Mn2C (Pnnm) was studied in r2SCAN meta-GGA, where its volume of the unit cell equals 63.41 Å³ and its number of formula units Z equals 2.
Within HSE06+D3, lanthanum sulfoiodide (Pbca, #61) is found to have a unit-cell volume of 727.7 Å³, a number of atoms in the cell of 24 and a volume per atom of 30.32 Å³.
In<sub>3</sub>Ga<sub>2</sub>AsBi<sub>4</sub> (Imm2, #44) was studied in PET-MAD-S 1.6 (machine-learned potential), where its conventional cell volume equals 674.4 Å³ and its number of formula units Z equals 2.
Within DFT (PBEsol), zinc-blende cadmium monosulfide is found to have a unit cell volume of 198.9 Å³ and a number of atoms in the cell of 8.
Within r2SCAN meta-GGA, Zr<sub>2</sub>Ga (I4/mcm, #140) is found to have a cell volume (12 atoms) of 244.3 Å³.
Zn7Fe22O40 (P1) was studied in r2SCAN+U, where its unit-cell volume equals 748.0 Å³, its number of formula units Z equals 1 and its volume per atom equals 10.84 Å³.
Within DFT (PBEsol), BaCaTe2 (P4/mmm) is found to have a cell volume V of 148.5 Å³ and a number of formula units Z of 1.
Within BLYP, Rh<sub>2</sub>Si (Pnma, #62) is found to have a volume of the conventional unit cell of 171.1 Å³ and a number of atoms in the cell of 12.
Within r2SCAN+rVV10, MgPdI<sub>4</sub> (Cm, #8) is found to have a unit cell volume (Z = 6) of 1331 Å³ and a volume per atom of 36.97 Å³.
Mg<sub>4</sub>ZrTi<sub>3</sub>O<sub>12</sub> (P-1, #2) was studied in rigid-ion Morse (force field), where its cell volume V equals 209.3 Å³ and its number of atoms in the cell equals 20.
Within vdW-DF2, BaCaBi (P4/nmm, #129) is found to have a unit cell volume (Z = 2) of 252.6 Å³.
LiRhGe<sub>4</sub> (I4/mcm, #140) was studied in r2SCAN+rVV10, where its cell volume V (24 atoms) equals 376.6 Å³ and its volume per atom equals 15.69 Å³.
Within DFT (PBEsol), rock-salt ScS (Fm-3m) is found to have a unit cell volume of 136.4 Å³ and a number of atoms in the cell of 8.
Within DFT-LDA, ZrMoS<sub>2</sub>Te<sub>2</sub> (P3m1, #156) is found to have a unit-cell volume of 133.5 Å³, a number of atoms in the cell of 6 and a volume per atom of 22.26 Å³.
InGa<sub>2</sub>P<sub>3</sub> (R3, #146) was studied in DFT (PBEsol), where its unit cell volume (hexagonal axes, Z = 6) equals 783.6 Å³.
MgCd<sub>2</sub>ZnO<sub>4</sub> (P3m1, #156) was studied in DFT (PBEsol), where its volume of the conventional unit cell equals 112.0 Å³ and its number of atoms in the cell equals 8.
Within r2SCAN0, rubidium silicofluoride (Fm-3m, #225) is found to have a cell volume V (Z = 4) of 586.4 Å³ and a volume per atom of 16.29 Å³.
La2Mn2O5 (Pbam) was studied in DFT (PBEsol), where its conventional cell volume (18 atoms) equals 218.3 Å³.
Within r2SCANh, Bi<sub>4</sub>GeTe<sub>7</sub> (P-3m1, #164) is found to have a conventional cell volume (Z = 1) of 416.4 Å³ and a volume per atom of 34.70 Å³.
Within r2SCAN+rVV10, Si2H4O2SSe (Pc) is found to have a unit cell volume of 280.7 Å³ and a number of atoms in the cell of 20.
Within PET-OMat-S (machine-learned potential), LaFeSi<sub>2</sub> (C2/m, #12) is found to have a cell volume V of 145.6 Å³ and a number of atoms in the cell of 8.
Within PET-OMat-S (machine-learned potential), Ca<sub>2</sub>Rh (I4/mcm, #140) is found to have a unit-cell volume (12 atoms) of 313.3 Å³ and a volume per atom of 26.11 Å³.
Within HSE06 hybrid DFT, Nb<sub>5</sub>W<sub>2</sub> (R-3m, #166) is found to have a unit-cell volume (hexagonal axes, 21 atoms) of 360.4 Å³.
Within DFT (PBEsol), MnRuP2 (P21/m) is found to have a conventional cell volume (Z = 2) of 96.87 Å³.